DFT results

the study of doping limits (r²SCAN+rVV10, against HSE06's band edges) gives Cd4BeTe5 (I-4) an n-type doping limit below the CBM of 0.196 eV and a p-type dopability limit above the valence band edge of -0.38 eV.